Computed values

| crystal | symmetry | theory | remark | result |
|---|---|---|---|---|
| Ba2VO4 | I4/mmm | GGA-PBEsol | other calculations of this phase find no net moment | magnetic moment 0.76 μB per formula unit |
| Hf3Fe2Pd | P4/mmm | r²SCAN | - | magnetic moment per formula unit 1.5 μB |
| PdCoFe10 | C2/m, no. 12 | r2SCAN+rVV10 | another spin order may be lower | net moment per formula unit 29.78 μB |
| NiCoMn2 | P4/mmm, no. 123 | LDA | - | net moment 8.90 μB/formula unit |